Calculated properties

Calculations on BiThTe in P4/nmm with r2SCAN+rVV10 yield a unit-cell volume of 187.0 Å³ and a number of atoms in the cell of 6.
With r²SCAN, we obtain for Cu₈Ga in I4/mmm a unit cell volume (18 atoms) of 211.6 Å³.